Simulation summary

compound; space group; functional; remark; result
NbGe7C8; P3m1, no. 156; LDA; -; conventional cell volume (Z = 1) 191.5 Å³
SnC4Si; P1, no. 1; r²SCAN; doubtful: the cells may differ in a second way, such as a distortion that only some of them made, so their differences needn't come from the stated change; "conventional cell volume 67.54 Å³; number of formula units Z 1"
In2ZnCo3; P4/mmm, no. 123; r²SCAN; -; "conventional cell volume 85.56 Å³; number of formula units Z 1; volume per atom 14.26 Å³"
TaTiC2; R-3m, no. 166; rSCAN; -; "conventional cell volume (hexagonal axes) 127.4 Å³; number of formula units Z 3; volume per atom 10.62 Å³"
In3CuSn; Cm; GGA-PBE; -; conventional cell volume (10 atoms) 242.0 Å³
PdYAs; F-43m, no. 216; r²SCAN; -; conventional cell volume (12 atoms) 255.9 Å³
AlCuF6; R-3, no. 148; SOGGA11; -; conventional cell volume (hexagonal axes, 24 atoms) 309.1 Å³
AgCs2Cl4; P2_1/m, no. 11; HSE; -; "conventional cell volume 541.9 Å³; number of formula units Z 2; volume per atom 38.71 Å³"